## Co2Ni2CuRu2 (Pm)
r2SCAN results
remark: doubtful
formation energy per atom: 0.18 eV per atom

## InWO (P-3)
r2SCAN results
formation energy per atom: -0.92 eV per atom

## TlSbBr6 (C2/c, #15)
r2SCAN+rVV10 results
formation energy per atom: -0.61 eV per atom

## AuSnSb (C2)
r2SCAN results
formation energy per atom: -0.09 eV per atom